Calculated properties

Within r2SCAN+rVV10, beta-CuSe is found to have a cell volume V of 469.9 Å³, a number of atoms in the cell of 24 and a volume per atom of 19.58 Å³.

La3Ti4O12 (space group Pnma, no. 62) was studied in DFT (r2SCAN), where its cell volume equals 936.3 Å³ and its number of atoms in the cell equals 76.

Within DFT (r2SCAN), CsBaHf4Sb4N2 (space group P4/mmm) is found to have a cell volume V (Z = 1) of 320.8 Å³ and a volume per atom of 26.73 Å³.

Within PET-OMAD-S (machine-learned potential), Cd4TeSe3 (space group P-43m, no. 215) is found to have a cell volume of 236.8 Å³ and a number of formula units Z of 1.